Calculated properties

We ran DFT-LDA on ordered AlP$_{0.25}$As$_{0.75}$ (space group Amm2) and found that its unit cell volume (16 atoms) is 348.5 Å³.
When CuHfTiSb$_3$ (space group Pmm2) is calculated with DFT (PBEsol), the unit cell volume is 120.5 Å³ and the number of atoms in the cell is 6.
We ran DFT (PBE) on SiGeO4 (space group P-421m) and found that its unit-cell volume is 106.4 Å³ and its number of atoms in the cell is 12.
We ran DFT (r2SCAN) on beta-PbAlO(BO$_3$) and found that its volume of the conventional unit cell is 658.6 Å³ and its number of atoms in the cell is 56.
When CaCu2Ga (space group Pna21) is calculated with DFT (r2SCAN), the unit cell volume is 275.5 Å³ and the number of atoms in the cell is 16.
When Ti4CdCu (space group Pmmn) is calculated with PET-OMat-S (machine-learned potential), the volume of the conventional unit cell is 203.9 Å³ and the number of atoms in the cell is 12.
When TaRu$_5$ (space group P-62m) is calculated with hybrid DFT (HSE06), the unit cell volume (6 atoms) is 83.77 Å³.
When InGaSSe (space group P-6m2) is calculated with PET-OMAD-S+D3(BJ) (machine-learned potential), the unit cell volume is 190.2 Å³ and the number of atoms in the cell is 8.
We ran Stillinger-Weber (force field) on HgZnSSe (space group R3m) and found that its unit-cell volume (hexagonal axes, 12 atoms) is 288.1 Å³ and its volume per atom is 24.01 Å³.
We ran DFT (r2SCAN) on ZnSiO$_2$ (space group P1) and found that its volume of the conventional unit cell (80 atoms) is 1134 Å³.
We ran DFT (PBEsol) on CaZrCd$_4$Sb$_4$ (space group P2/m) and found that its unit cell volume (10 atoms) is 263.6 Å³ and its volume per atom is 26.36 Å³.
We ran hybrid DFT (HSE06) on NbRu$_4$Al$_3$ (space group Cmmm) and found that its unit cell volume is 219.9 Å³ and its number of formula units Z is 2.
When Ru$_6$Ge$_2$Si (space group P-6) is calculated with DFT-LDA, the unit cell volume (Z = 1) is 123.4 Å³.
We ran DFT (r2SCAN) on Ta16AgAu (space group C2/m) and found that its cell volume V (Z = 2) is 644.8 Å³.
We ran DFT (PBEsol) on alpha-lithium aluminium oxide (space group R-3m) and found that its unit-cell volume (hexagonal axes) is 96.56 Å³, its number of formula units Z is 3 and its volume per atom is 8.046 Å³.
We ran MACE-MPA-0 (machine-learned potential) on Fe$_3$Pt$_5$CoNi (space group Pm) and found that its unit cell volume is 138.6 Å³, its number of formula units Z is 1 and its volume per atom is 13.86 Å³.
We ran PET-OMat-S (machine-learned potential) on Na$_4$C$_4$P$_3$N (space group Fmm2) and found that its volume of the conventional unit cell (48 atoms) is 1064 Å³.
We ran DFT (r2SCAN) on FrCuF5 (space group Immm) and found that its unit cell volume is 236.6 Å³ and its number of formula units Z is 2.
When Ti$_4$WMn$_5$ (space group P4/mmm) is calculated with DFT (r2SCAN), the unit cell volume (10 atoms) is 133.9 Å³.
When WNbSe$_3$Te (space group P3m1) is calculated with rev-vdW-DF2, the cell volume (6 atoms) is 134.0 Å³.
When C$_{12}$H$_{20}$N$_6$O$_2$ (space group P-1) is calculated with r2SCAN+rVV10, the conventional cell volume is 323.6 Å³, the number of atoms in the cell is 40 and the volume per atom is 8.090 Å³.
We ran DFT (r2SCAN) on Sc$_4$W$_4$C$_7$ (space group R3m) and found that its unit cell volume (hexagonal axes, 45 atoms) is 531.9 Å³ and its volume per atom is 11.82 Å³.
We ran PET-OMat-S+D3(BJ) (machine-learned potential) on HfZr$_2$TiO$_8$ (space group Cm) and found that its volume of the unit cell is 325.6 Å³ and its number of formula units Z is 2.
When inverse Heusler Fe$_2$CoGe is calculated with MACE-MPA-0 (machine-learned potential), the volume of the conventional unit cell is 189.5 Å³ and the number of atoms in the cell is 16.
We ran DFT (r2SCAN) on Sc$_2$Os$_5$B$_4$ (space group Pbam) and found that its unit cell volume (22 atoms) is 259.2 Å³ and its volume per atom is 11.78 Å³.
When Bi$_4$AsTe$_4$Br (space group C2/m) is calculated with r2SCAN+rVV10, the unit-cell volume (20 atoms) is 668.1 Å³.
When Co$_6$ZnAl (space group P4/mmm) is calculated with DFT (r2SCAN), the volume of the conventional unit cell (8 atoms) is 90.80 Å³.
We ran DFT-LDA on ZrIn$_6$ (space group Fm-3m) and found that its unit-cell volume is 666.0 Å³, its number of atoms in the cell is 28 and its volume per atom is 23.79 Å³.
We ran CHGNet 0.3.0 (machine-learned potential) on MnFeNi$_2$ (space group I-4m2) (remark: not the ground state) and found that its cell volume V is 90.84 Å³ and its number of atoms in the cell is 8.
We ran DFT (r2SCAN) on CoGa2O4 (space group Fd-3m) (remark: not the ground state) and found that its unit cell volume is 579.9 Å³, its number of atoms in the cell is 56 and its volume per atom is 10.36 Å³.
When CaAuMgZnGa (space group C2) is calculated with DFT (PBEsol), the unit-cell volume (Z = 2) is 201.4 Å³ and the volume per atom is 20.14 Å³.
When NbC (columbium carbide) (space group P-6m2) is calculated with DFT (PBE), the volume of the unit cell is 23.25 Å³ and the number of formula units Z is 1.